Calculated properties

Hf2Ni2Pd3Pt (space group Cm, #8) | DFT-r2SCAN | cell volume V (Z = 4) 474.9 Å³
T2-MgAl2C2 (space group P-3m1, #164) | DFT-r2SCAN | cell volume V (5 atoms) 57.00 Å³ | volume per atom 11.40 Å³
TiTeSe (space group F-43m, #216) | DFT-r2SCAN | cell volume V (Z = 16) 1242 Å³
PbSrHfZrO6 (space group F-43m, #216) | WC | cell volume V 563.5 Å³ | number of atoms in the cell 40 | volume per atom 14.09 Å³
LaAuSn (space group P63mc, #186) | DFT-PBE | cell volume V (Z = 2) 159.1 Å³
CsCrBr3 (space group Cmcm, #63) | r²SCAN+rVV10 | cell volume V (20 atoms) 622.0 Å³
ZrNbNi2 (space group Pm, #6) | DFT-r2SCAN | cell volume V 61.87 Å³ | number of formula units Z 1
fergusonite LuNbO4 (space group C2/c) | PET-OMat-S+D3(BJ) (machine-learned potential) | cell volume V (Z = 4) 284.5 Å³ | volume per atom 11.86 Å³
Ca3Bi3As2PS3 (space group Cm, #8) | DFT-PBEsol | cell volume V (24 atoms) 592.3 Å³
W3Se2Te4 (space group P-6m2) | r²SCAN+rVV10 | cell volume V 223.1 Å³ | number of formula units Z 1
TeBiCl (space group P3m1, #156) | r²SCAN+D3(BJ) | cell volume V (Z = 1) 99.11 Å³
CdMg3S2Te2 (space group Pm) | DFT-r2SCAN | cell volume V 227.6 Å³ | number of formula units Z 1